Calculated properties

Ta2Nb3VC6 in P3m1 / MACE-MPA-0 (machine-learned potential) / energy of formation: -0.54 eV/atom